DFT results

Calculations on the strontium manganese tin oxide Sr$_{2}$MnSnO$_{6}$ [I4/m] (-1.2% biaxial strain in the (001) plane) with PBEsol yield a net magnetization of 0.30 μ_B/atom.